{"formula": "junction between Ge0.90625Si0.09375 and AlAs on Ge(110)", "xc": "HSE06 + SOC", "remark": "this method failed a lab check: barrier for electrons", "CBO (second layer relative to the first layer) [eV]": 0.003}
{"formula": "tetragonal Ra3Mn2S6", "sg": "I4/mmm, no. 139", "xc": "r2SCAN+rVV10", "volume [Å^3/atom]": 26.6}
{"formula": "Hg2Zn4S2Te3Se", "sg": "Cm", "xc": "hybrid DFT (HSE06)", "calculated minimum direct band gap [eV]": 0.560}
{"formula": "triclinic SnGe3(SeO3)8", "sg": "P-1, no. 2", "case": "(011) surface", "xc": "r2SCAN+rVV10", "E_vac − E_VBM [eV]": 7.26}
{"formula": "Na2SeO3", "sg": "P21/c", "xc": "DFT (r2SCAN)", "bulk modulus B_0 [GPa]": 38}
{"formula": "tetragonal LaNiAgSi2", "sg": "P4/nmm, no. 129", "xc": "DFT (r2SCAN)", "La-site V_zz [×10²¹ V/m²]": 5.67, "asymmetry parameter η of the La EFG tensor": 0.00, "magnitude of the La quadrupole coupling constant [MHz]": 28.3, "La NQR frequency ν_NQR (highest line) [MHz]": 6.06, "Ni-site V_zz [×10²¹ V/m²]": -1.22, "asymmetry parameter η of the Ni EFG tensor": 0.00}
{"formula": "tetragonal Sr3Al2O6", "sg": "I4/mmm, no. 139", "case": "T = 600 K", "xc": "DFT (r2SCAN)", "size of cubic forces relative to harmonic forces in per cent for classical thermal motion": 19, "Γ_4ph as a percentage of Γ_total for heat-carrying phonons": 8, "wave-like tunneling share of κ_L in percent": 15}
{"formula": "trigonal InGa3P2As2", "sg": "P3m1, no. 156", "case": "at p = 4 GPa", "xc": "DFT-PBEsol", "volume [Å^3/atom]": 21.6}
{"formula": "1T-PtSe2", "xc": "r2SCAN + SOC", "remark": "The undoped crystal's own electrons and holes change the coefficient by 10 μV/K or more up to 10²⁰ per cm³ at 300 K, up to 10²⁰ at 600 K and up to 10²¹ at 900 K, and the second set's often at heavier doping and lower temperature too. Those values, of which some even have their sign reversed, hang on the overlap, and on giving electrons and holes the same relaxation time. r2SCAN can close a real gap. HSE06 gives these bands no gap", "undoped conductivity σ divided by scattering time τ at 300 K [×10¹⁸ per Ω m s]": 14, "undoped conductivity σ divided by scattering time τ at 600 K [×10¹⁸ per Ω m s]": 21, "undoped conductivity σ divided by scattering time τ at 900 K [×10¹⁸ per Ω m s]": 32}
{"formula": "HfZrO4", "sg": "Pc", "case": "La on Hf's site next to Si on Hf's site, an ordered alloy", "xc": "hybrid DFT (HSE06)", "total magnetisation (charge state 0) [μB]": 1}
{"formula": "orthorhombic Na2BeSe2", "sg": "Ibam, no. 72", "xc": "DFT (r2SCAN)", "energy above the convex hull [meV per atom]": 0.0, "E_coh [eV/atom]": 3.36, "mass density [g/cm³]": 3.36}
{"formula": "triclinic C12H6F4", "sg": "P-1, no. 2", "xc": "r2SCAN+rVV10", "effective hole mass along a direction 4° from the a axis [mₑ]": 2.2, "m_h* (22° from b*) [mₑ]": 22}
{"formula": "monoclinic Al2NP", "sg": "Cm, no. 8", "case": "(010) surface, 6.9 Å thick", "xc": "hybrid DFT (HSE06)", "calculated minimum direct band gap [eV]": 2.640}
{"formula": "rhombohedral GaAl3N4", "sg": "R-3m, no. 166", "case": "under biaxial strain of -3% in the (0001) plane", "xc": "PET-MAD-S 1.6 (machine-learned potential)", "E_strain [meV per atom]": 33.49, "avg. in-plane stress (+ = tension) [GPa]": -22.37}
{"formula": "cation-ordered wurtzite Zn3WN4", "case": "antisite W on the Zn sublattice (WZn), 4b lattice site, (x, y, z) = (0.25, 0.33, 0.5), host decomposition phases as chemical reservoirs", "xc": "r2SCAN with HSE06 band edges", "formation energy with the Fermi level at midgap [eV]": 2.85}
{"formula": "trigonal MgZrAu2Zn2", "sg": "P-3m1, no. 164", "xc": "DFT (r2SCAN)", "volume [Å^3/atom]": 17.6}
{"formula": "tetragonal Ni2AuCu", "sg": "P4/mmm, no. 123", "xc": "DFT-PBEsol", "frequency of the lowest Γ-point optical mode (negative values denote imaginary frequencies) [1/cm]": 136.2}
{"formula": "tetragonal Ti2RuRh9", "sg": "P4/mmm, no. 123", "xc": "DFT (r2SCAN)", "interband part of Im ε(ω) at a photon energy of 0.5 eV": 91, "interband part of Im ε(ω) at a photon energy of 0.75 eV": 73, "interband part of Im ε(ω) at a photon energy of 1 eV": 79, "interband part of Im ε(ω) at a photon energy of 1.25 eV": 70, "interband part of Im ε(ω) at a photon energy of 1.5 eV": 59, "interband part of Im ε(ω) at a photon energy of 2 eV": 44}
{"formula": "monoclinic AgAuCl4", "sg": "C2/c, no. 15", "case": "Li in an interstitial position (Li_i)", "xc": "r2SCAN+rVV10 with HSE06 band edges", "remark": "further charges may be stable", "number of singly occupied orbitals in the +1 charge state": 0.00, "number of singly occupied orbitals in the 0 charge state": 1}
{"formula": "tetragonal Rb2TlTaS4", "sg": "I-4, no. 82", "xc": "hybrid DFT (HSE06)", "calculated electronic band gap [eV]": 2.54}
{"formula": "tetragonal VPd2Cu", "sg": "I4/mmm, no. 139", "xc": "DFT (r2SCAN)", "mass density [g/cm³]": 9.87, "decomposition energy ΔE_d (compound minus competing phases) [meV per atom]": -2, "E_coh [eV/atom]": 4.43, "total density of states (TDOS) at E_F [per eV per atom]": 0.51}
{"formula": "orthorhombic Sr2Ti2O5", "sg": "Pbam, no. 55", "xc": "r2SCAN+U", "highest spin moment in any atom-centred sphere [μB]": 0.46, "energy of the lowest competing magnetic order relative to the lowest altermagnetic order [meV per magnetic atom]": -54}
{"formula": "tetragonal CaAg2Ga2", "sg": "P4/nmm, no. 129", "xc": "DFT (r2SCAN)", "hyperbolic window width [eV]": 0.00, "absorptive part ε_2 of the interband dielectric function averaged from 800 to 2500 nm": 32}
{"formula": "orthorhombic Ca2GaAlO5", "sg": "Ima2, no. 46", "case": "(011) surface", "xc": "DFT (r2SCAN)", "remark": "may be polar", "specific surface energy [J/m²]": 1.66}